First-principles data

1. tetragonal barium rhodium oxide Ba2RhO4 (I41/acd): r2SCAN meta-GGA rms displacement at 298 K (Ba, c) 0.077 Å, rms displacement at 298 K (Ba, perpendicular to c) 0.082 Å, rms displacement at 298 K (Rh, c) 0.062 Å, rms displacement at 298 K (Rh, perpendicular to c) 0.058 Å, rms displacement at 298 K (O, c) 0.103 Å, rms displacement at 298 K (O, perpendicular to c) 0.102 Å
2. Te4O9 (R-3): r2SCAN+rVV10 rms displacement at 298 K (Te, c) 0.090 Å, rms displacement at 298 K (Te, perpendicular to c) 0.076 Å, rms displacement at 298 K (O, c) 0.105 Å, rms displacement at 298 K (O, perpendicular to c) 0.100 Å
3. tetragonal zinc indium tin phosphide ZnIn2SnP4 (I-42m): r2SCAN meta-GGA rms displacement at 298 K (P, c) 0.090 Å, rms displacement at 298 K (P, perpendicular to c) 0.090 Å
4. rhombohedral calcium tin selenide CaSnSe3 (R-3): r2SCAN+rVV10 rms displacement at 298 K (Ca, c) 0.126 Å, rms displacement at 298 K (Ca, perpendicular to c) 0.117 Å, rms displacement at 298 K (Sn, c) 0.117 Å, rms displacement at 298 K (Sn, perpendicular to c) 0.102 Å, rms displacement at 298 K (Se, c) 0.117 Å, rms displacement at 298 K (Se, perpendicular to c) 0.114 Å
5. tetragonal barium calcium fluoride Ba4CaF10 (I4/m): r2SCAN meta-GGA rms displacement at 298 K (Ba, c) 0.089 Å, rms displacement at 298 K (Ba, perpendicular to c) 0.090 Å, rms displacement at 298 K (Ca, c) 0.096 Å, rms displacement at 298 K (Ca, perpendicular to c) 0.096 Å, rms displacement at 298 K (F, c) 0.114 Å, rms displacement at 298 K (F, perpendicular to c) 0.114 Å
6. K2Mn(SO4)2·2H2O (P-1): r2SCAN+U rms displacement at 298 K (K, a) 0.131 Å, rms displacement at 298 K (K, b) 0.147 Å, rms displacement at 298 K (K, c) 0.158 Å, rms displacement at 298 K (Mn, a) 0.111 Å, rms displacement at 298 K (Mn, b) 0.110 Å, rms displacement at 298 K (Mn, c) 0.108 Å
7. orthorhombic magnesium cadmium telluride MgCdTe2 (Pmn21): r2SCAN+rVV10 rms displacement at 298 K (Te, a) 0.140 Å, rms displacement at 298 K (Te, b) 0.146 Å, rms displacement at 298 K (Te, c) 0.139 Å
8. CoB (Pnma): r2SCAN meta-GGA rms displacement at 298 K (Co, a) 0.057 Å, rms displacement at 298 K (Co, b) 0.054 Å, rms displacement at 298 K (Co, c) 0.050 Å, rms displacement at 298 K (B, a) 0.067 Å, rms displacement at 298 K (B, b) 0.060 Å, rms displacement at 298 K (B, c) 0.063 Å
9. chalcopyrite AlCuSe2: r2SCAN meta-GGA rms displacement at 298 K (Cu, c) 0.129 Å, rms displacement at 298 K (Cu, perpendicular to c) 0.130 Å, rms displacement at 298 K (Al, c) 0.095 Å, rms displacement at 298 K (Al, perpendicular to c) 0.097 Å, rms displacement at 298 K (Se, c) 0.096 Å, rms displacement at 298 K (Se, perpendicular to c) 0.094 Å
10. triclinic zinc vanadium oxide ZnV2O6 (P-1): r2SCAN meta-GGA rms displacement at 298 K (Zn, a) 0.096 Å, rms displacement at 298 K (Zn, b) 0.088 Å, rms displacement at 298 K (Zn, c) 0.074 Å, rms displacement at 298 K (V, a) 0.074 Å, rms displacement at 298 K (V, b) 0.067 Å, rms displacement at 298 K (V, c) 0.072 Å
11. orthorhombic sodium barium aluminum sulfide NaBaAlS3 (Pnma): r2SCAN meta-GGA rms displacement at 298 K (Al, a) 0.101 Å, rms displacement at 298 K (Al, b) 0.104 Å, rms displacement at 298 K (Al, c) 0.111 Å, rms displacement at 298 K (S, a) 0.113 Å, rms displacement at 298 K (S, b) 0.110 Å, rms displacement at 298 K (S, c) 0.125 Å
12. double perovskite OsScCa2O6: r2SCAN meta-GGA rms displacement at 298 K (Ca, a) 0.081 Å, rms displacement at 298 K (Ca, b) 0.078 Å, rms displacement at 298 K (Ca, c) 0.085 Å, rms displacement at 298 K (Sc, a) 0.062 Å, rms displacement at 298 K (Sc, b) 0.061 Å, rms displacement at 298 K (Sc, c) 0.062 Å
13. Al4TiO8 (C2/m): r2SCAN meta-GGA rms displacement at 298 K (O, a) 0.069 Å, rms displacement at 298 K (O, b) 0.063 Å, rms displacement at 298 K (O, c) 0.067 Å
14. orthorhombic zinc chromium titanium sulfide ZnCrTiS4 (Imma): r2SCAN meta-GGA rms displacement at 298 K (Zn, a) 0.097 Å, rms displacement at 298 K (Zn, b) 0.093 Å, rms displacement at 298 K (Zn, c) 0.096 Å, rms displacement at 298 K (Cr, a) 0.082 Å, rms displacement at 298 K (Cr, b) 0.078 Å, rms displacement at 298 K (Cr, c) 0.084 Å
15. rhombohedral copper manganese tin sulfide CuMn3Sn2S8 (R3m): r2SCAN meta-GGA rms displacement at 298 K (S, c) 0.097 Å, rms displacement at 298 K (S, perpendicular to c) 0.102 Å
16. alpha-Co2SiO4: r2SCAN+U rms displacement at 298 K (O, a) 0.081 Å, rms displacement at 298 K (O, b) 0.078 Å, rms displacement at 298 K (O, c) 0.071 Å
17. LaIr2B2C (I4/mmm): r2SCAN meta-GGA rms displacement at 298 K (La, c) 0.075 Å, rms displacement at 298 K (La, perpendicular to c) 0.070 Å, rms displacement at 298 K (Ir, c) 0.059 Å, rms displacement at 298 K (Ir, perpendicular to c) 0.056 Å, rms displacement at 298 K (B, c) 0.068 Å, rms displacement at 298 K (B, perpendicular to c) 0.078 Å
18. tetragonal NiSrOS (P4/nmm): r2SCAN meta-GGA rms displacement at 298 K (Sr, c) 0.133 Å, rms displacement at 298 K (Sr, perpendicular to c) 0.096 Å, rms displacement at 298 K (Ni, c) 0.090 Å, rms displacement at 298 K (Ni, perpendicular to c) 0.091 Å, rms displacement at 298 K (O, c) 0.154 Å, rms displacement at 298 K (O, perpendicular to c) 0.092 Å
19. trigonal RhCuAsO6 (P-31c): r2SCAN meta-GGA rms displacement at 298 K (O, c) 0.078 Å, rms displacement at 298 K (O, perpendicular to c) 0.075 Å
20. rhombohedral GaCdAsS (R3m): r2SCAN meta-GGA rms displacement at 298 K (Cd, c) 0.111 Å, rms displacement at 298 K (Cd, perpendicular to c) 0.127 Å, rms displacement at 298 K (Ga, c) 0.100 Å, rms displacement at 298 K (Ga, perpendicular to c) 0.098 Å, rms displacement at 298 K (As, c) 0.096 Å, rms displacement at 298 K (As, perpendicular to c) 0.091 Å
21. hafnium zirconium oxide HfZrO4 (P-1): r2SCAN meta-GGA rms displacement at 298 K (O, a) 0.070 Å, rms displacement at 298 K (O, b) 0.073 Å, rms displacement at 298 K (O, c) 0.072 Å
22. monoclinic SnSiF6 (C2/c): r2SCAN meta-GGA rms displacement at 298 K (F, a) 0.128 Å, rms displacement at 298 K (F, b) 0.138 Å, rms displacement at 298 K (F, c) 0.137 Å
23. NiFeO(PO4) (Pnma): r2SCAN+U rms displacement at 298 K (P, a) 0.065 Å, rms displacement at 298 K (P, b) 0.059 Å, rms displacement at 298 K (P, c) 0.066 Å, rms displacement at 298 K (O, a) 0.087 Å, rms displacement at 298 K (O, b) 0.085 Å, rms displacement at 298 K (O, c) 0.085 Å
24. orthorhombic SiP (Cmc21): r2SCAN+rVV10 rms displacement at 298 K (Si, a) 0.085 Å, rms displacement at 298 K (Si, b) 0.085 Å, rms displacement at 298 K (Si, c) 0.111 Å, rms displacement at 298 K (P, a) 0.087 Å, rms displacement at 298 K (P, b) 0.094 Å, rms displacement at 298 K (P, c) 0.109 Å